DFT results

At the r2SCAN+rVV10 level, Ba2SnSb2 (space group Cmc21) shows a hole mass along the a-axis of 0.18 m₀, a hole effective mass along [010] of 0.19 m₀ and a hole effective mass along c of 1.1 m₀.

According to r2SCAN+rVV10, NaAgC5O5·2H2O (space group Pbcm) has a hole effective mass along c of 1.7 m₀ and a hole effective mass along [010] of 7.2 m₀.

According to r2SCAN+rVV10, OsHBrCl6 (space group #1) has a hole effective mass along c of 1.1 m₀ and a m_h* (6° from b*) of 23 m₀.

At the r2SCAN level, Ag5SbS4Cl2 (space group Amm2) shows a hole effective mass along [010] of 1.6 m₀, a hole mass along the a-axis of 2.2 m₀ and a hole effective mass along c of 3.0 m₀.

According to r2SCAN+U, MoNaF4 (space group #14) has a hole effective mass along c of 1.4 m₀.

At the r2SCAN+U level, V2BaF7 (space group #14) shows a hole effective mass at 5° from the a axis of 9.0 m₀, a hole effective mass along [010] of 27 m₀ and a m_h at 5° to the (001) plane normal of 31 m₀.

According to r2SCAN+U+rVV10, SnCrRbCl6 (space group #149) has a hole effective mass m_h* in the (001) plane of 41 m₀ and a hole effective mass along c of 46 m₀.

At the r2SCAN+rVV10 level, KC6O3NH2Cl2 (space group #2) shows a hole effective mass at 21° from the a axis of 1.1 m₀ and a hole effective mass along a direction 3° from [1−10] of 2.3 m₀.